DFT results

- rhombohedral MgMn2MoO6 (space group R3): r²SCAN calculated minimum direct band gap 0.95 eV
- tetragonal BaMgI4 (space group I-4): HSE calculated minimum direct band gap 4.15 eV
- rhombohedral KBeCl3 (space group R32): HSE calculated minimum direct band gap 6.93 eV, volumetric mass density 1.56 g cm⁻³, decomposition energy (negative if stable) 32 meV atom⁻¹
- tetragonal Na3BeH5 (space group I4/mcm): r²SCAN calculated minimum direct band gap 5.03 eV
- monoclinic Cs2Pt3Po4 (space group C2/m): HSE calculated minimum direct band gap 1.13 eV
- tetragonal CuGaCl4 (space group P-42c): HSE calculated minimum direct band gap 3.86 eV
- tetragonal KAg2SbS4 (space group I-42m): HSE calculated minimum direct band gap 2.07 eV, bandgap calculated with spin–orbit coupling (SOC) 1.27 eV
- monoclinic Li2InAlS4 (space group Pc): HSE calculated minimum direct band gap 4.03 eV
- monoclinic Cu2ZnSiS4 (copper zinc silicon sulfide) (space group Pc): r2SCAN+rVV10 calculated minimum direct band gap 2.16 eV [measured: Cu2ZnSiS4 (wurtz-stannite, Pmn21): smallest direct gap 3.32 eV (300 K)]
- trigonal NiVCl6 (space group P312): r2SCAN+U calculated minimum direct band gap 1.10 eV
- hexagonal BaMgTiO4 (space group P6_3): r²SCAN calculated minimum direct band gap 4.85 eV
- Ba2IrNbO6 (space group Fm-3m): HSE calculated minimum direct band gap 2.96 eV
- cubic Ra2BaPoO6 (space group Fm-3m): HSE calculated minimum direct band gap 3.69 eV
- LuCuTe2 (space group P3m1): HSE calculated minimum direct band gap 2.14 eV
- monoclinic Ag3Co2F7 (space group C2): r2SCAN+U calculated minimum direct band gap 1.33 eV
- orthorhombic ScCrO2(OH)2 (space group Fdd2): HSE calculated minimum direct band gap 4.70 eV